DFT results

P6₄22 TaSi₂(10-10)/F-43m InSb(110) was studied in r²SCAN+rVV10 (remark: this method failed a lab check: work of separation), where its work of separation equals 1.70 J m-2. Within r²SCAN+rVV10, Pnnm CuSe₂(010)/C2/m TaAs₂(100) is found to have a work of separation of 1.62 J m-2, a smallest cross-interface atomic separation of 2.49 Å and an interfacial contact potential of 0.31 eV. the OsB₂(210)/Tl(0001) interface was studied in r²SCAN+rVV10, where its work of separation equals 1.51 J m-2, its work of adhesion (lesser of the work of separation and twice the metal surface energy) equals 0.94 J m-2, its contact angle equals 0 deg and its interfacial spacing d equals 1.77 Å. Within r²SCAN+rVV10, Pbcn BiVO₄(010)/Pbca HfO₂(010) is found to have a work of separation of 2.10 J m-2, a smallest cross-interface atomic separation of 2.12 Å and an interface dipole Δ of -0.09 eV. P4/mmm FePt(001)/Fd-3m ZnCr₂O₄(100) was studied in r²SCAN+rVV10 (remark: this method failed a lab check: work of separation), where its work of separation equals 3.39 J m-2. Within r²SCAN+rVV10, Fm-3m Au(110)/I4/mcm Mo₅Ge₃(110), fit 2 is found to have a work of separation of 2.95 J m-2, a smallest cross-interface atomic separation of 2.55 Å and an interfacial contact potential of 0.626 eV. Ccce AuSn4(010) on I4/mcm Zr2Si(001) was studied in r²SCAN+rVV10, where its work of separation equals 3.07 J m-2, its smallest cross-interface atomic separation equals 2.97 Å and its interfacial contact potential equals 0.31 eV. Within r²SCAN+rVV10, P2/c Lu2WO6(001) on C2/m SrBi2O4(100) is found to have a work of separation of 0.731 J m-2, a smallest cross-interface atomic separation of 2.20 Å and an interface dipole Δ of 1.32 eV. Within r²SCAN+rVV10, P4/nmm BiOI(001)/I-42d AgAlTe₂(103) is found to have a work of separation of 0.15 J m-2, a smallest cross-interface atomic separation of 3.03 Å and an interface dipole Δ of -0.31 eV. the TaB(101)/La(111) interface was studied in r²SCAN+rVV10, where its work of separation equals 3.06 J m-2, its work of adhesion (lesser of the work of separation and twice the metal surface energy) equals 1.70 J m-2, its contact angle equals 0 deg and its interfacial spacing d equals 2.21 Å. F-43m BeSe(100)/I-42d CdSnP₂(100) was studied in r²SCAN+rVV10, where its work of separation equals 0.98 J m-2, its smallest cross-interface atomic separation equals 2.11 Å and its interface dipole Δ equals 1.25 eV. Within r²SCAN+rVV10, Fd-3m Ge(110)/F-43m SiGe(110) is found to have a work of separation of 2.97 J m-2, a min. cross-interface atomic distance of 2.39 Å and an interface dipole Δ of 0.03 eV.